r2SCAN predicts that the 119Sn Mössbauer spectrum of SnBeTh in P6$_{3}$/mmc has a Sn Mössbauer isomer shift with respect to CaSnO$_{3}$ or SnO$_{2}$ of 1.60 mm/s, a Sn quadrupole splitting of 0.14 mm/s, a Sn-site V$_{zz}$ of -1.73 ×10²¹ V/m² and an EFG asymmetry parameter η at the Sn site of 0.00.
r²SCAN+rVV10 predicts that the 119Sn Mössbauer spectrum of Sn$_{2}$InTl$_{2}$Cl$_{7}$ in Imm2 has a Sn Mössbauer isomer shift with respect to CaSnO$_{3}$ or SnO$_{2}$ of 3.79 mm/s, a Sn quadrupole splitting of 1.15 mm/s, a Sn-site V$_{zz}$ of -13.7 ×10²¹ V/m² and an EFG asymmetry parameter η at the Sn site of 0.26.